Simulation summary

crystal, experiment, theory, remark, result
Pm-3m Ti3InN(111) on Fm-3m PaN(111), -, r2SCAN+rVV10, -, ideal work of separation (W_sep) 3.60 J/m^2; shortest film–substrate distance 2.46 Å; ΔΦ (Ti3InN relative to PaN) 1.59 eV
"R-3c CaCO3(10-11) on Pnna SnWO4(010), fit 2", -, r2SCAN+rVV10, -, ideal work of separation (W_sep) 0.465 J/m^2; shortest film–substrate distance 2.16 Å; interface dipole 0.396 eV
Ni(111)/ZrO2(−111) (baddeleyite type), Ni on ZrO2: work of adhesion 0.9 J/m² (liquid metal), r2SCAN+rVV10, this method failed a lab check: a work of adhesion's change between two substrates, separation work 1.50 J/m^2; work of adhesion (capped at twice the metal surface energy) 1.50 J/m^2; contact angle 113 deg
P-3c1 Mg4Ta2O9(0001) with a P63mc AlN(10-10) overlayer, -, r2SCAN+rVV10, -, ideal work of separation (W_sep) 2.02 J/m^2; shortest film–substrate distance 1.88 Å; interface dipole 2.41 eV
R-3m Sr3V2O8(0001) with a F-43m InSb(111)A overlayer, -, r2SCAN+rVV10, -, ideal work of separation (W_sep) 0.66 J/m^2; shortest film–substrate distance 2.32 Å
P63mc ZnO(10-10) on P63/mmc GaS(0001), -, r2SCAN+rVV10, -, ideal work of separation (W_sep) 0.415 J/m^2; shortest film–substrate distance 3.05 Å; interface dipole 0.451 eV
Pm-3m RuAl(100) on R-3m KNdTe2(10-14), -, r2SCAN+rVV10, this method failed a lab check: work of separation, ideal work of separation (W_sep) 1.99 J/m^2
W(110) on SrMoO3(110) (cubic perovskite structure), -, r2SCAN+rVV10, this method failed its lab check, separation work 2.97 J/m^2; work of adhesion (capped at twice the metal surface energy) 2.97 J/m^2; contact angle 104 deg
"I-42d CdSnAs2(101) on I-42d ZnSnAs2(101), fit 2", -, r2SCAN+rVV10, -, ideal work of adhesion 1.47 J/m^2; shortest cross-interface distance d_min 2.45 Å; interface dipole -0.21 eV
P-4m2 Si3Ge(112) [diamond structure (110)] with an I-42d CuAlSe2(110) overlayer, -, r2SCAN+rVV10, -, ideal work of adhesion 1.83 J/m^2; shortest cross-interface distance d_min 2.24 Å; interface dipole -0.29 eV
I-42m Cu2CdGeSe4(001) with a F-43m BN(100) overlayer, -, r2SCAN+rVV10, -, ideal work of separation (W_sep) 0.613 J/m^2; shortest film–substrate distance 1.95 Å; interface dipole 0.0778 eV
C2/c Ta2O5(100) with a F-43m AlP(110) overlayer, -, r2SCAN+rVV10, -, ideal work of separation (W_sep) 0.69 J/m^2; shortest film–substrate distance 1.74 Å; interface dipole -0.21 eV